First-principles data

PET-OMat-S (machine-learned potential) run on NiCu7In4 [P-3m1] finished: conventional cell volume = 179.6 Å³, number of formula units Z = 1, volume per atom = 14.97 Å³
MACE-MPA-0 (machine-learned potential) run on Gd6O12U [R-3] finished: conventional cell volume (hexagonal axes, 57 atoms) = 852.1 Å³
HSE run on bismuth scandium oxide (BiScO3) [C2/c] finished: conventional cell volume = 552.4 Å³, number of formula units Z = 8, volume per atom = 13.81 Å³
r²SCAN run on Ag5Si2 [Cmcm] finished: conventional cell volume (28 atoms) = 486.1 Å³
GGA-PBEsol run on Ca2N2H [C2/c] finished: conventional cell volume (20 atoms) = 288.4 Å³
GGA-PBEsol run on AuCrTe2 [R-3m] finished: conventional cell volume (hexagonal axes, 12 atoms) = 322.3 Å³
CAM-B3LYP+SOC run on HfNa2O6Te [R-3] finished: conventional cell volume (hexagonal axes) = 354.2 Å³, number of formula units Z = 3, volume per atom = 11.81 Å³
PET-OMAD-S (machine-learned potential) run on MoPd5 [P-62m] finished: conventional cell volume (6 atoms) = 87.06 Å³, volume per atom = 14.51 Å³
HSE12s run on MoPt [P4/mmm] finished: conventional cell volume (Z = 1) = 29.70 Å³
GGA-PBE run on Pb2SSe5Sn4 [Cm] finished: conventional cell volume = 678.8 Å³, number of atoms in the cell = 24, volume per atom = 28.29 Å³
r²SCAN run on As3Cl2ISr6 [C2/m] finished: conventional cell volume (Z = 2) = 795.1 Å³, volume per atom = 33.13 Å³
HSE run on Ba3Ca3Bi2SbH3 [R32] finished: conventional cell volume (hexagonal axes, Z = 3) = 1052 Å³, volume per atom = 29.21 Å³
GGA-PBE run on hexagonal ferrous selenide finished: conventional cell volume (4 atoms) = 64.01 Å³
r²SCAN+rVV10 run on F4HgNa4 [I4/mmm] finished: conventional cell volume = 260.5 Å³, number of atoms in the cell = 18, volume per atom = 14.47 Å³
r²SCAN run on NiPdTi2 [Pmm2] finished: conventional cell volume (4 atoms) = 57.84 Å³
HSE run on Ni31Si12 [P321] finished: conventional cell volume (Z = 1) = 456.7 Å³
MS1 run on InSiY2 [Amm2] finished: conventional cell volume (8 atoms) = 200.5 Å³
N12-SX run on Br4CsOV [C2] finished: conventional cell volume = 462.7 Å³, number of formula units Z = 2, volume per atom = 33.05 Å³
GGA-PBEsol run on lutetium nickel borocarbide (LuNi2B2C) [I4/mmm] finished: conventional cell volume (Z = 2) = 123.3 Å³
GGA-PBE run on Si2Sn [P3m1] finished: conventional cell volume = 151.7 Å³, number of atoms in the cell = 6, volume per atom = 25.29 Å³
r²SCAN run on In7Pd3 [Im-3m] finished: conventional cell volume = 858.0 Å³, number of formula units Z = 4
r²SCAN+rVV10 run on nitrosyl fluoride (NOF) [Pnma] finished: conventional cell volume = 157.8 Å³, number of atoms in the cell = 12, volume per atom = 13.15 Å³
r²SCAN run on La2Ir3Ga [R-3m] finished: conventional cell volume (hexagonal axes, Z = 3) = 344.7 Å³
r²SCAN run on BiIMg2 [P4/mmm] finished: conventional cell volume = 114.3 Å³, number of atoms in the cell = 4, volume per atom = 28.57 Å³